DFT results

Crystal & Symmetry & Case & Method & Minimum optical phonon frequency ω$_{min}$ at the Γ point (imaginary modes negative) [1/cm] \\
\hline
Hf$_{2}$TiPt$_{9}$ & P$\bar{3}$m1 & -0.75% equibiaxial strain in (0001) & PET-OMAD-S (machine-learned potential) & 77.81 \\